DFT results

With PBE, we obtain for orthorhombic MnSc3Si6 (Cmcm) a density of 3.67 g/cm³, an energy above competing phases of 28 meV/atom, a cohesive energy of 4.95 eV/atom and a states at Fermi level of 0.37 per eV per atom.
Calculations on Ag(100)|NiO|NiO|NiO at +1.2% strain with VASP (PBE+U) yield a work function of 3.57 eV, an ordering energy of 57.2 meV and a work of separation of 0.473 J/m².
With r2SCAN, we obtain for orthorhombic RhTaB (Pnma) a density of 13.35 g/cm³, an energy above competing phases of 112 meV/atom, a cohesive energy of 7.15 eV/atom and a states at Fermi level of 0.62 per eV per atom.
With r2SCAN with independent particles and HSE06's gap, we obtain for Na3Hg6Sn4F23 (Cm) an electronic permittivity by independent particles of 3.01, a spread of the onset of absorption between polarisations of 0.05 eV, a limiting solar efficiency of a film 500 nm thick of 0.8 % and an absorption coefficient at 589 nm of 0.00 per μm.
With r2SCAN, we obtain for rhombohedral CoThH6 (R-3m) an energy of formation of -0.33 eV/atom.
With PBEsol, we obtain for LiPO3 (R-3c) a lowest optical phonon at the zone centre (negative if imaginary) of 128.1 cm⁻¹.
With PBE, we obtain for rhombohedral Ga2U2Te (R-3m) a net moment of 1.12 μB/atom.
With r2SCAN, we obtain for rhombohedral Tl2Li5 (R-3m) a density of 5.68 g/cm³, an energy above competing phases of -3 meV/atom, a cohesive energy of 1.99 eV/atom and a states at Fermi level of 0.33 per eV per atom.
Calculations on cubic TlPd4Mg3 (Im-3m) with r2SCAN yield a net moment of 0.00 μB/atom.
With PBEsol, we obtain for InAuPdSn (P3m1) a lowest optical phonon at the zone centre (negative if imaginary) of 83.70 cm⁻¹, a resistivity from phonons at 300 K (in the basal plane) of 9.546 μΩ cm, a resistivity from phonons at 300 K (along c) of 21.24 μΩ cm, an electron-phonon coupling constant λ of 0.550 and an electrons' mean free path at 300 K of 9.082 nm.
Calculations on tetragonal Ta2Te (P4/nmm) with r2SCAN+D4 yield a density of 12.44 g/cm³ and a states at Fermi level of 0.83 per eV per atom.
With vdW-DF-cx, we obtain for monoclinic SrSeBr (P2_1/c) a volume of 27.8 Å³/atom.
Calculations on cubic Li2AgAu (Fm-3m) with vdW-DF-cx yield a density of states within about 0.2 eV of the Fermi level of 0.261 states/eV per atom, a mean Fermi velocity of 10.01 10⁵ m/s, a shear modulus (Hill average) of 22.93 GPa, a Young's modulus (Hill average) of 60.74 GPa, an elastic constant C11 of 69.57 GPa and an elastic constant C12 of 51.58 GPa.
Calculations on trigonal AlIn2F9 (P321) with HSE06 yield a theoretical band gap of 6.99 eV.
Calculations on monoclinic Th7Sb4Te8 (Pm) with r2SCAN+rVV10 yield a density of 8.78 g/cm³, an energy above competing phases of 60 meV/atom, a cohesive energy of 5.25 eV/atom and a states at Fermi level of 0.29 per eV per atom.
Calculations on hcp Ag (P = 4.5 GPa) with LDA yield a resistivity times mean free path, ρλ (in the basal plane) of 7.621 10⁻¹⁶ Ω m² and a resistivity times mean free path, ρλ (along c) of 8.305 10⁻¹⁶ Ω m².